First-principles data

BaLa5Se6 [C2/m, No. 12]; r2SCAN+rVV10; E_form: -2.27 eV/atom